Simulation summary

DFT-PBEsol gives HfRhNiSn (F-43m) a volume of the conventional unit cell (16 atoms) of 253.7 Å³. PET-OMat-S (machine-learned potential) predicts that CdGaNi4Ti2 (P4/mmm, tetragonal) has a unit cell volume of 108.9 Å³ and a number of formula units Z of 1. rMS-RPBEl predicts that CdLiRbSe2 (I-4m2, tetragonal) has a cell volume of 291.8 Å³ and a number of atoms in the cell of 10. DFT-r2SCAN predicts that Nb2Ni6P11Re4S2 (R3m, rhombohedral) has a unit cell volume (hexagonal axes) of 1064 Å³ and a number of atoms in the cell of 75. CHGNet 0.3.0 (machine-learned potential) predicts that AuCa2Pt (Amm2, orthorhombic) has a cell volume V of 196.9 Å³ and a number of atoms in the cell of 8. r2SCAN+U predicts that F15Tc2V3 (C2, monoclinic) has a unit cell volume (Z = 2) of 610.0 Å³. DFT-r2SCAN gives BaH6IrLi (R3m, rhombohedral) a unit cell volume (hexagonal axes) of 345.6 Å³ and a number of formula units Z of 3. MACE-MPA-0 (machine-learned potential) predicts that Ag5Mn (Cmmm, orthorhombic) has a cell volume V of 211.4 Å³, a number of atoms in the cell of 12 and a volume per atom of 17.62 Å³.